Sr2RuZn6 (space group P-3m1); r2SCAN; shear modulus 19.9 GPa; Young's modulus 52.6 GPa; Poisson ratio 0.32; density 6.21 g/cm³; hydrostatic bulk modulus 46.6 GPa
Sm3Co2Ge7 (space group Cmmm); r2SCAN; shear modulus 54 GPa; Young's modulus 138 GPa
NiS6F2 (space group C2/m); r2SCAN+rVV10; shear modulus 11.9 GPa; Young's modulus 30.8 GPa; Poisson ratio 0.29; density 2.86 g/cm³; hydrostatic bulk modulus 19.3 GPa; universal anisotropy index 6.7
ZnAl2SnP4 (space group I-4); r2SCAN; shear modulus 48 GPa; Young's modulus 120 GPa
Sr2ZnPdO5 (space group Cmc21); r2SCAN; shear modulus 43.0 GPa; Young's modulus 110 GPa; Poisson ratio 0.28; density 5.92 g/cm³; hydrostatic bulk modulus 78.5 GPa; universal anisotropy index 1.5
α-beryllium bromide; r2SCAN+rVV10; shear modulus 7.4 GPa; Young's modulus 18.5 GPa; Poisson ratio 0.25; density 3.57 g/cm³; hydrostatic bulk modulus 10.8 GPa; universal anisotropy index 2.6; vs expt.: density = 3.465 g/cm³ (orthorhombic, 298 K)
Sc3AgGa2 (space group P-3m1); r2SCAN; shear modulus 34.6 GPa; Young's modulus 91.6 GPa; Poisson ratio 0.32; density 5.52 g/cm³; hydrostatic bulk modulus 87.1 GPa; universal anisotropy index 3.5
CuSbF6 (space group Fm-3m); r2SCAN; shear modulus 16.4 GPa; Young's modulus 45.2 GPa; Poisson ratio 0.38; density 3.79 g/cm³; hydrostatic bulk modulus 61.4 GPa; universal anisotropy index 1.7
MgPt8 (space group I4/mmm); r2SCAN; shear modulus 88 GPa; Young's modulus 236 GPa
PbNi2SnO6 (space group R3); r2SCAN+U; shear modulus 78 GPa; Young's modulus 204 GPa
CoPt2 (space group P-3m1); r2SCAN; shear modulus 93 GPa; Young's modulus 248 GPa
rubidium pentasulfide (Rb2S5) (space group P212121); r2SCAN+rVV10; shear modulus 8.3 GPa; Young's modulus 21.4 GPa; Poisson ratio 0.28; density 2.83 g/cm³; hydrostatic bulk modulus 16.2 GPa; universal anisotropy index 0.24; vs expt.: density = 2.618 g/cm³ (orthorhombic)
YSc5Cu6 (space group Immm); r2SCAN; shear modulus 39.1 GPa; Young's modulus 103 GPa; Poisson ratio 0.31; density 5.47 g/cm³; hydrostatic bulk modulus 90.9 GPa; universal anisotropy index 0.03
OsRe3O8 (space group Immm); r2SCAN; shear modulus 123.2 GPa; Young's modulus 326 GPa
SmCoGa4 (space group Cmcm); r2SCAN; shear modulus 55.1 GPa; Young's modulus 139 GPa; Poisson ratio 0.26; density 7.89 g/cm³; hydrostatic bulk modulus 96.1 GPa; universal anisotropy index 0.17
Al4TiO8 (space group C2/m); r2SCAN; shear modulus 104 GPa; Young's modulus 263 GPa